Calculated properties

Formula  Symmetry  Theory  Result
LaYNb2O8  C2  MACE-MPA-0 (machine-learned potential)  volume of the conventional unit cell (Z = 2) 326.0 Å³
TiWNbCo9  P4mm  DFT-PBE  volume of the conventional unit cell (Z = 1) 139.8 Å³
tetragonal MgSnGe₂Se₄  P-4m2, no. 115  r2SCAN+rVV10  volume of the conventional unit cell (8 atoms) 185.8 Å³
Ba2ZrPdO6  Fm-3m  DFT-r2SCAN  volume of the conventional unit cell (40 atoms) 550.3 Å³; volume per atom 13.76 Å³
triclinic Fe₇Si₄O₁₆  P-1, no. 2  r2SCAN+U  volume of the conventional unit cell 299.7 Å³; number of atoms in the cell 27
Y5Os2O12  C2/m  DFT-r2SCAN  volume of the conventional unit cell (38 atoms) 497.4 Å³
rhombohedral Ga₂Sc₂AlN₅  R3m, no. 160  BEEF-vdW  volume of the conventional unit cell (hexagonal axes) 307.1 Å³; number of formula units Z 3
β-Cu(H₂PO₂)₂  -  r2SCAN+rVV10  volume of the conventional unit cell 451.9 Å³; number of atoms in the cell 44
monoclinic AgInSeS  Cc, no. 9  r2SCAN+rVV10  volume of the conventional unit cell (16 atoms) 413.0 Å³
RbSnIBr2  P4/mbm  r2SCAN+rVV10  volume of the conventional unit cell (Z = 2) 386.6 Å³; volume per atom 38.66 Å³
monoclinic NaAgSn₂F₁₀·2H₂O  C2/m, no. 12  DFT-r2SCAN  volume of the conventional unit cell (40 atoms) 661.6 Å³
tetragonal Ni₃P  -  MACE-MPA-0 (a learned potential that was trained on PBE), at its own relaxed structure and not DFT's  volume of the conventional unit cell (32 atoms) 351.0 Å³; volume per atom 10.97 Å³
Ruddlesden-Popper Ba₂ZrO₄  -  DFT-HSE06  volume of the conventional unit cell (Z = 2) 235.3 Å³
rock-salt MgO  -  DFT-PBEsol  volume of the conventional unit cell (8 atoms) 74.61 Å³
orthorhombic ThRe₂B₂  Fddd, no. 70  DFT-r2SCAN  volume of the conventional unit cell (40 atoms) 620.8 Å³
tetragonal Ta₂Mo  P4/mmm, no. 123  DFT-PBEsol  volume of the conventional unit cell (Z = 2) 100.6 Å³
hexagonal CaCdOSe  P6₃mc, no. 186  r2SCAN+rVV10  volume of the conventional unit cell (Z = 2) 165.6 Å³; volume per atom 20.70 Å³
Ni3S4  Fd-3m  PBE0  volume of the conventional unit cell (56 atoms) 888.7 Å³
Mg2ZnCdO4  P-1  DFT-r2SCAN  volume of the conventional unit cell 166.9 Å³; number of atoms in the cell 16
tetragonal BaZnSb₂  I4/mmm, no. 139  DFT-PBE  volume of the conventional unit cell (16 atoms) 490.2 Å³; volume per atom 30.64 Å³
Pt3Fe  Cmmm  DFT-PBEsol  volume of the conventional unit cell 114.8 Å³; number of formula units Z 2
BaAg2SiTe4  I222  r2SCAN+rVV10  volume of the conventional unit cell 503.2 Å³; number of atoms in the cell 16
CsAuSe  Cmcm  r2SCAN+D3(BJ)  volume of the conventional unit cell 425.2 Å³; number of formula units Z 4; volume per atom 35.43 Å³
tetragonal Sr₂P  I4₁/amd, no. 141  MACE-MPA-0 (machine-learned potential)  volume of the conventional unit cell 487.0 Å³; number of formula units Z 4; volume per atom 40.58 Å³
orthorhombic NbPdSi  Pnma, no. 62  PET-OMAD-S (machine-learned potential)  volume of the conventional unit cell 177.4 Å³; number of formula units Z 4
tetragonal SiO₂  I4₁/amd, no. 141  AM05  volume of the conventional unit cell (Z = 4) 104.5 Å³; volume per atom 8.706 Å³
cubic CaYPt₂  Fm-3m, no. 225  DFT-PBEsol  volume of the conventional unit cell (16 atoms) 323.8 Å³
monoclinic Ni₂CuSi₂  C2/m, no. 12  DFT-r2SCAN  volume of the conventional unit cell (160 atoms) 1886 Å³
monoclinic Y₁₁ScIn₁₂S₃₆  Pm, no. 6  HSE06+D3  volume of the conventional unit cell 1555 Å³; number of atoms in the cell 60; volume per atom 25.92 Å³
monoclinic ordered ZnS₀.₇₅Te₀.₂₅  Cm, no. 8  PET-MAD-S 1.6 (machine-learned potential)  volume of the conventional unit cell 347.6 Å³; number of atoms in the cell 16
tetragonal PtAu₂Zn₃  P4/mmm, no. 123  DFT-r2SCAN  volume of the conventional unit cell (Z = 1) 90.90 Å³
hexagonal NbAuZn  P6₃/mmc, no. 194  DFT-r2SCAN  volume of the conventional unit cell 97.32 Å³; number of formula units Z 2